Simulation summary

Pb6Cu2Sn2Se9 (space group C2/m) / r2SCAN / density: 7.43 g/cm³ / cohesive energy: 3.35 eV/atom
Ca2AlSi3H2 (space group P-4m2) / r2SCAN / density: 2.41 g/cm³ / cohesive energy: 3.65 eV/atom / states at Fermi level: 0.08 per eV per atom
NaNi2TeO6 (space group C2) / r²SCAN+U / density: 4.67 g/cm³ / energy above competing phases: 31 meV/atom
NbPSe (space group Immm) / HSE06 / density: 6.53 g/cm³
SrCd2Ge2 (space group I4/mmm) / r2SCAN / density: 6.35 g/cm³ / energy above competing phases: 16 meV/atom / cohesive energy: 2.70 eV/atom / states at Fermi level: 0.40 per eV per atom; vs experiment: density = 6.28 g/cm³ (ThCr2Si2 type, X-ray density, X-ray diffraction)
Heusler LuPd2Sn / r2SCAN / density: 11.36 g/cm³ / energy above competing phases: -42 meV/atom / cohesive energy: 4.84 eV/atom / states at Fermi level: 0.40 per eV per atom
NdBO3 (space group P-1) / PBE0 / density: 5.43 g/cm³ / energy above competing phases: 13 meV/atom
LiGdPb6 (space group P63/mmc) / r2SCAN / density: 10.25 g/cm³ / energy above competing phases: 16 meV/atom / cohesive energy: 3.07 eV/atom / states at Fermi level: 0.52 per eV per atom
ordered In0.5Al0.5P (space group P3m1) / PBEsol / density: 3.710 g/cm³ / mean distance to the nearest neighbour: 2.412 Å / lattice constant a: 3.999 Å / lattice constant c: 6.585 Å / mean distance from the P site to its 4 nearest neighbours: 2.458 Å
Yb3Ag4 (space group R-3) / r2SCAN / density: 9.67 g/cm³ / energy above competing phases: 21 meV/atom / cohesive energy: 2.81 eV/atom / states at Fermi level: 0.70 per eV per atom
Pb2W5O15 (space group P4/mbm) / r2SCAN / density: 8.97 g/cm³ / energy above competing phases: 18 meV/atom / cohesive energy: 6.13 eV/atom / states at Fermi level: 0.28 per eV per atom
Pd3Sb4S4 (space group R3) / r²SCAN+rVV10 / density: 6.79 g/cm³ / cohesive energy: 3.71 eV/atom / states at Fermi level: 0.232 per eV per atom
Ti2FeCo3Si2 (space group Pn-3m) / r2SCAN / density: 6.91 g/cm³ / energy above competing phases: 25 meV/atom / cohesive energy: 5.31 eV/atom / states at Fermi level: 0.30 per eV per atom
Al4Si2C5 (space group R-3m) / r2SCAN / density: 3.07 g/cm³ / energy above competing phases: 72 meV/atom / cohesive energy: 5.80 eV/atom
Li2MnCl4 (space group Imma) / r²SCAN+U / density: 2.43 g/cm³ / energy above competing phases: -4 meV/atom
UPd2Ga (space group Pnma) / r2SCAN / density: 11.49 g/cm³ / energy above competing phases: 3 meV/atom / cohesive energy: 4.74 eV/atom / states at Fermi level: 0.64 per eV per atom
W6Ni8Be15 (space group Fm-3m) / r2SCAN / density: 10.02 g/cm³ / energy above competing phases: 56 meV/atom / cohesive energy: 5.21 eV/atom / states at Fermi level: 0.29 per eV per atom
Y2MgZrSb2 (space group P-4m2) / r2SCAN / density: 5.87 g/cm³ / cohesive energy: 4.32 eV/atom / states at Fermi level: 0.415 per eV per atom
RbLiTeO3 (space group P63) / PBE / density: 3.62 g/cm³ / energy above competing phases: 75 meV/atom / cohesive energy: 3.85 eV/atom
K2NiAs2 (space group Cmcm) / r²SCAN+rVV10 / density: 3.71 g/cm³ / energy above competing phases: -20 meV/atom / cohesive energy: 3.10 eV/atom
iron titanium trioxide (space group P1) / r²SCAN+U / density: 4.74 g/cm³ / energy above competing phases: 30 meV/atom; vs experiment: FeTiO3 (ilmenite, R-3): density = 4.7 g/cm³
Na2MgCdP2 (space group Ibam) / r²SCAN+rVV10 / density: 3.18 g/cm³ / energy above competing phases: 15 meV/atom / cohesive energy: 2.67 eV/atom
bismuth(III) chloride (space group Cmcm) / r²SCAN+D4 / density: 5.16 g/cm³; vs experiment: BiCl3 (Pna21): density = 4.75 g/cm³ (printed as specific gravity)
Li2CdSe2 (space group R3m) / r²SCAN+rVV10 / density: 4.21 g/cm³ / energy above competing phases: 24 meV/atom / cohesive energy: 3.11 eV/atom